- barium samarium selenide BaSm2Se4 (Pnma): G₀W₀@r2SCAN (remark: 4f levels left out) theoretical fundamental band gap from G₀W₀ 2.69 eV
- CrVO4-type InPO4 (Cmcm): G₀W₀@r2SCAN theoretical fundamental band gap from G₀W₀ 5.72 eV; vs measured: band gap = 3.8 eV
- AsHoO4 (I4_1/a): G₀W₀@r2SCAN (remark: 4f levels left out) theoretical fundamental band gap from G₀W₀ 7.05 eV